r²SCAN gives Hf2N2S (I4/mmm) a V/N of 20.0 A^3/atom.

GGA-PBEsol gives In3Cs3P2 (R-3m) a V/N of 31.9 A^3/atom.

r²SCAN gives Zn2Si2AsP3 (C2) a V/N of 19.5 A^3/atom.

r2SCAN+rVV10 gives RuSnPd2Te6 (P2/m) a V/N of 24.6 A^3/atom.